Computed values

[r2SCAN] LaScAu4In2 [R-3m, no. 166]: rigidity modulus = 23.1 GPa, Young's modulus of elasticity = 63.8 GPa, Poisson's ratio = 0.38, calculated density = 11.6 g/cm^3, inverse volume compressibility = 87.8 GPa, universal anisotropy index (5G_V/GR + KV/KR − 6) = 1.4
[r2SCAN] aluminium orthovanadate [Cmcm, no. 63]: rigidity modulus = 75.7 GPa, Young's modulus of elasticity = 188 GPa, Poisson's ratio = 0.24, calculated density = 3.65 g/cm^3, inverse volume compressibility = 117 GPa, universal anisotropy index (5G_V/GR + KV/KR − 6) = 0.36
[r2SCAN+rVV10] Ca2Bi3 [Immm]: rigidity modulus = 16.9 GPa, Young's modulus of elasticity = 44.7 GPa, Poisson's ratio = 0.33, calculated density = 7.38 g/cm^3, inverse volume compressibility = 42.2 GPa, universal anisotropy index (5G_V/GR + KV/KR − 6) = 2.7
[r2SCAN] La5Ag4Al [P4/mmm, no. 123]: rigidity modulus = 20.2 GPa, Young's modulus of elasticity = 53.8 GPa, Poisson's ratio = 0.33, calculated density = 6.89 g/cm^3, inverse volume compressibility = 53.7 GPa, universal anisotropy index (5G_V/GR + KV/KR − 6) = 0.62
[r2SCAN+rVV10] C6H6CuN2O4 [C2/c, no. 15]: rigidity modulus = 13.8 GPa, Young's modulus of elasticity = 36.3 GPa, Poisson's ratio = 0.31, calculated density = 2.15 g/cm^3, inverse volume compressibility = 28.6 GPa, universal anisotropy index (5G_V/GR + KV/KR − 6) = 3.3
[r2SCAN] La15GdO24 [C2, no. 5]: rigidity modulus = 43.2 GPa, Young's modulus of elasticity = 116 GPa, Poisson's ratio = 0.34, calculated density = 5.97 g/cm^3, inverse volume compressibility = 120 GPa, universal anisotropy index (5G_V/GR + KV/KR − 6) = 0.17
[r2SCAN+rVV10] Rb3ScSb2Te6 [C2/m, no. 12]: rigidity modulus = 18.7 GPa, Young's modulus of elasticity = 46.8 GPa, Poisson's ratio = 0.25, calculated density = 5.06 g/cm^3, inverse volume compressibility = 31.8 GPa, universal anisotropy index (5G_V/GR + KV/KR − 6) = 1.3
[r2SCAN+rVV10] C2H3F2NO [P21/c, no. 14]: rigidity modulus = 11.4 GPa, Young's modulus of elasticity = 28.4 GPa, Poisson's ratio = 0.25, calculated density = 1.97 g/cm^3, inverse volume compressibility = 17.7 GPa, universal anisotropy index (5G_V/GR + KV/KR − 6) = 1.6
[r2SCAN] Ag4TeO5 [I4/m, no. 87]: rigidity modulus = 33.4 GPa, Young's modulus of elasticity = 89.5 GPa, Poisson's ratio = 0.34, calculated density = 7.72 g/cm^3, inverse volume compressibility = 86.7 GPa, universal anisotropy index (5G_V/GR + KV/KR − 6) = 0.56
[r2SCAN] LaPdPtIn [P-3m1, no. 164]: rigidity modulus = 33.2 GPa, Young's modulus of elasticity = 89.3 GPa, Poisson's ratio = 0.34, calculated density = 10.4 g/cm^3, inverse volume compressibility = 93.1 GPa, universal anisotropy index (5G_V/GR + KV/KR − 6) = 0.12
[r2SCAN] Y2RhSn2 [C2/m]: rigidity modulus = 41.9 GPa, Young's modulus of elasticity = 108 GPa, Poisson's ratio = 0.29, calculated density = 7.15 g/cm^3, inverse volume compressibility = 86.9 GPa, universal anisotropy index (5G_V/GR + KV/KR − 6) = 0.21
[r2SCAN] Ta3W [Immm, no. 71]: rigidity modulus = 81 GPa, Young's modulus of elasticity = 217 GPa
[r2SCAN] ScAuGe [P63mc]: rigidity modulus = 50.7 GPa, Young's modulus of elasticity = 132 GPa, Poisson's ratio = 0.30, calculated density = 9.33 g/cm^3, inverse volume compressibility = 110 GPa, universal anisotropy index (5G_V/GR + KV/KR − 6) = 0.36
[r2SCAN] Mn3RhP2 [Pmc21]: rigidity modulus = 57.0 GPa, Young's modulus of elasticity = 145 GPa, Poisson's ratio = 0.27, calculated density = 6.81 g/cm^3, inverse volume compressibility = 106 GPa, universal anisotropy index (5G_V/GR + KV/KR − 6) = 0.15
[r2SCAN] Sc3Ni4Ge4 [Immm, no. 71]: rigidity modulus = 86 GPa, Young's modulus of elasticity = 213 GPa
[r2SCAN] K5BiO5 [C2, no. 5]: rigidity modulus = 18 GPa, Young's modulus of elasticity = 46 GPa
[r2SCAN] Mg5Ga2 [Ibam]: rigidity modulus = 28.0 GPa, Young's modulus of elasticity = 70.8 GPa, Poisson's ratio = 0.26, calculated density = 3.07 g/cm^3, inverse volume compressibility = 49.7 GPa, universal anisotropy index (5G_V/GR + KV/KR − 6) = 0.24
[r2SCAN+rVV10] C20H36Sn2 [P-1]: rigidity modulus = 5.9 GPa, Young's modulus of elasticity = 14.9 GPa, Poisson's ratio = 0.27, calculated density = 1.70 g/cm^3, inverse volume compressibility = 10.5 GPa, universal anisotropy index (5G_V/GR + KV/KR − 6) = 1.5
[r2SCAN+rVV10] AgVP2Se6 [P1]: rigidity modulus = 16.3 GPa, Young's modulus of elasticity = 41.6 GPa, Poisson's ratio = 0.28, calculated density = 4.92 g/cm^3, inverse volume compressibility = 25.6 GPa, universal anisotropy index (5G_V/GR + KV/KR − 6) = 2.6
[r2SCAN+U] Ba(VO)2(PO4)2 [P21/c, no. 14]: rigidity modulus = 31 GPa, Young's modulus of elasticity = 83 GPa
[r2SCAN] lead disulfide [Fd-3m, no. 227]: rigidity modulus = 19 GPa, Young's modulus of elasticity = 47 GPa
[r2SCAN+rVV10] La2Y2O [P4/mmm, no. 123]: rigidity modulus = 39 GPa, Young's modulus of elasticity = 95 GPa
[r2SCAN+rVV10] cubic PbHfO3 [Pm-3m]: rigidity modulus = 96 GPa, Young's modulus of elasticity = 245 GPa
[r2SCAN] Cr4AlC2P [P-6m2, no. 187]: rigidity modulus = 112 GPa, Young's modulus of elasticity = 268 GPa, Poisson's ratio = 0.19, calculated density = 5.40 g/cm^3, inverse volume compressibility = 145 GPa, universal anisotropy index (5G_V/GR + KV/KR − 6) = 0.08